Calculated properties

r2SCAN+rVV10 gives a (152)-oriented surface of ordered Mg0.4Cd0.2Zn0.4Se (Imm2) (terminated by Mg2CdZn2Se5 over Mg2CdZn2Se5, from the bulk band edges) a conduction band minimum below the vacuum level of 4.04 eV.

r2SCAN predicts that Co5SrP3 (Cmcm) has an average QTAIM charge of Sr of 1.37 e, an average QTAIM charge of Co of 0.12 e and an average QTAIM charge of P of -0.66 e.

r2SCAN+rVV10 predicts that CuLi2I3 (Cc) has a Cu-site Vzz of -0.21 ×10²¹ V/m², a copper electric field gradient (EFG) asymmetry parameter of 0.31, a magnitude of the Cu quadrupole coupling constant of 1.10 MHz and a highest ν_NQR(Cu) of 0.559 MHz.

r2SCAN gives PdCs2H6 (Fm-3m) an electron effective mass for density of states calculations of 2.2 m₀, an electron effective density of states (Nc) at 300 K of 7.9e+19 cm⁻³, an energy separation between the two lowest conduction bands of 1.53 eV, an effective hole mass of 3.1 m₀, a mh* (DOS) of 12 m₀ and a VB effective density of states at 300 K of 1.1e+21 cm⁻³.

r2SCAN+rVV10 predicts that PtBr2 (platinous bromide) (R-3m) has a hole effective mass in the ab plane of 21 m₀ and a c-axis hole mass mh,c of 7.5 m₀.

HSE06+D3(BJ) gives C11H17NO3 (P1) (+1.5% uniaxial strain along [001]) (remark: doubtful) an electron effective mass of 4.29 m₀.

r2SCAN gives Cu7Mn (Fm-3m) an rms atomic displacement of manganese per Cartesian direction at 0 K of 0.041 Å and an rms atomic displacement of copper per Cartesian direction at 0 K of 0.043 Å.

r2SCAN predicts that Ag2Ni4Si7 (C2/m) has an imaginary dielectric function ε2 (interband only) at 3 eV of 16 and an imaginary dielectric function ε2 (interband only) at 5 eV of 9.2.

PBEsol predicts that Al2GaP2Sb (Imm2) (remark: doubtful) has a ⟨ε∞⟩ of 11.12, an average κL at 300 K of 21.72 W m-1 K-1, a Tr(κL)/3 at 300 K with zero isotopic mass variance of 22.10 W m-1 K-1 and a n∞ (orientational average) of 3.336.

r2SCAN predicts that Ni5LaSr9O20 (I4) (remark: the magnetic order is undecided) has a largest local moment of 0.46 μB, a magnetization of 0.03 T, a modulus of the electron spin polarization P(EF) of 43 % and a magnetic energy difference ΔE = E_other − EFM (lowest-energy other order) of 0.0 meV per magnetic atom.

r2SCAN+rVV10 gives Sc5BiSb4 (Immm) (remark: metallic, and in good metals electrons carry most of the heat) a bulk-to-shear modulus ratio of 1.74, a longitudinal sound velocity of 4.57 km s⁻¹, a transverse sound velocity of 2.61 km s⁻¹, an average acoustic velocity of 2.90 km s⁻¹, a Debye temperature (ΘD) of 293 K and a minimum lattice thermal conductivity of 0.63 W m-1 K-1.

r2SCAN predicts that the (221) surface of LiAg3 (Pm-3m) has a surface energy per unit area of 0.94 J/m^2.